With vdW-DF-cx, we obtain for Mo4SeTe7 (Pm, No. 6) (remark: doubtful: it includes the strain energy of another functional's geometry) a formation energy of -0.25 eV/atom.
With r²SCAN+rVV10, we obtain for C12H18CdN2O6 (C2/c) a formation energy of -0.38 eV/atom.
With r2SCAN meta-GGA, we obtain for TaNiGa (F-43m, No. 216) a formation energy of -0.40 eV/atom.
Calculations on LuSc2Sn3O6 (C2/m, No. 12) with DFT (PBEsol) yield a formation energy of -2.51 eV/atom.